{"formula": "Rb2MnTe2", "sg": "Ibam", "xc": "r²SCAN", "volume of the unit cell (Z = 4) [Å³]": 798.4}